{"formula": "GdAgW2O8", "sg": "C2/m", "xc": "DFT-r2SCAN", "energy above hull (E_hull) [meV/atom]": 0.0, "energy of cohesion [eV atom⁻¹]": 6.25, "calculated density [g/cm³]": 8.12, "ΔEf with SOC [eV atom⁻¹]": -2.439}
{"formula": "PbAm3I8", "sg": "P3m1", "xc": "r2SCAN+rVV10", "energy above hull (E_hull) [meV/atom]": 10, "energy of cohesion [eV atom⁻¹]": 3.28, "calculated density [g/cm³]": 6.36, "ΔEf with SOC [eV atom⁻¹]": -1.309}
{"formula": "CsRb2CrF6", "sg": "P-1", "xc": "r2SCAN+U", "energy above hull (E_hull) [meV/atom]": 36, "calculated density [g/cm³]": 3.99}
{"formula": "Na2VBr2Cl2", "sg": "Cmmm", "xc": "r2SCAN+U+rVV10", "energy above hull (E_hull) [meV/atom]": 13, "calculated density [g/cm³]": 3.16}
{"formula": "Cs3ScTa2O8", "sg": "P-3m1", "xc": "DFT-r2SCAN", "energy above hull (E_hull) [meV/atom]": 59, "energy of cohesion [eV atom⁻¹]": 6.06, "calculated density [g/cm³]": 5.67, "ΔEf with SOC [eV atom⁻¹]": -2.867}
{"formula": "NiCr2PaO8", "sg": "I-4m2", "xc": "r2SCAN+U", "energy above hull (E_hull) [meV/atom]": 220, "calculated density [g/cm³]": 5.80, "ΔEf with SOC [eV atom⁻¹]": -2.223}
{"formula": "KGaOS", "sg": "Pmc2_1", "xc": "DFT-r2SCAN", "energy above hull (E_hull) [meV/atom]": 57, "energy of cohesion [eV atom⁻¹]": 3.96, "calculated density [g/cm³]": 3.03}
{"formula": "Fe2VCl8", "sg": "C2/m", "xc": "r2SCAN+U+rVV10", "energy above hull (E_hull) [meV/atom]": 87, "calculated density [g/cm³]": 2.71}
{"formula": "LiTlSrBr4", "sg": "P21/m", "xc": "r2SCAN+rVV10", "energy above hull (E_hull) [meV/atom]": 48, "energy of cohesion [eV atom⁻¹]": 3.46, "calculated density [g/cm³]": 4.79, "ΔEf with SOC [eV atom⁻¹]": -1.741}
{"formula": "thortveitite-type Cd2As2O7", "sg": "C2/m", "xc": "DFT-r2SCAN", "energy above hull (E_hull) [meV/atom]": 7, "energy of cohesion [eV atom⁻¹]": 3.94, "calculated density [g/cm³]": 5.34}
{"formula": "K3Ti2Br9", "sg": "P2_1", "xc": "r2SCAN+U+rVV10", "energy above hull (E_hull) [meV/atom]": 0.0, "calculated density [g/cm³]": 3.59}
{"formula": "RuBrF3", "sg": "Cmmm", "xc": "r2SCAN+rVV10", "energy above hull (E_hull) [meV/atom]": 21, "energy of cohesion [eV atom⁻¹]": 3.72, "calculated density [g/cm³]": 4.78}
{"formula": "LiCl2", "sg": "P-1", "xc": "r2SCAN+rVV10", "energy above hull (E_hull) [meV/atom]": 48, "energy of cohesion [eV atom⁻¹]": 2.85, "calculated density [g/cm³]": 2.07}
{"formula": "CuAsO4", "sg": "I-4", "xc": "DFT-r2SCAN", "energy above hull (E_hull) [meV/atom]": 124, "energy of cohesion [eV atom⁻¹]": 3.92, "calculated density [g/cm³]": 4.40}
{"formula": "LiBeBO3", "sg": "P-1", "xc": "DFT-r2SCAN", "energy above hull (E_hull) [meV/atom]": 10, "energy of cohesion [eV atom⁻¹]": 6.04, "calculated density [g/cm³]": 2.46}
{"formula": "NH4CH2NS2", "sg": "Cc", "xc": "r2SCAN+rVV10", "energy above hull (E_hull) [meV/atom]": 35, "energy of cohesion [eV atom⁻¹]": 3.67, "calculated density [g/cm³]": 1.50}